DFT results

formula  space group  case  theory  remark  result  experiment
C4H20B4Cl2N2O6  P-1  under an applied pressure of 3 GPa  MS1  doubtful  harmonic average of the effective mass of holes over crystal directions 5.545 m_e  -
calcite calcium carbonate  R-3c  -  DFT (PBEsol)  -  lowest zone-center optical phonon frequency (negative if imaginary) 99.71 1/cm; mean κ_lat (T = 300 K) 2.870 W/mK; κL perpendicular to c at 300 K 2.875 W/mK; lattice thermal conductivity in the c direction at 300 K 2.860 W/mK; lattice thermal conductivity (κxx + κyy + κzz)/3 at 300 K with one isotope per element 2.879 W/mK  thermal conductivity 3.4 W/(m K) (calcite, 295 K), thermal conductivity 3.52 W/(m K) (calcite, in the basal plane, 300 K), thermal conductivity 5.4 W/(m K) (calcite, along c, 300 K)